First-principles data

- MnIn<sub>2</sub>O<sub>4</sub> (space group Fd-3m): PBE+U cell volume (Z = 8) 771.7 Å³
- PbHfF<sub>6</sub> (space group R-3m): HSE06 conventional cell volume (hexagonal axes) 355.0 Å³, number of formula units Z 3
- Hf<sub>2</sub>ZrS<sub>4</sub>Se<sub>2</sub> (space group C2): rVV10 unit cell volume 431.9 Å³, number of formula units Z 2
- Rh2Te (space group Fm-3m): r2SCAN unit cell volume 216.7 Å³, number of atoms in the cell 12, volume per atom 18.06 Å³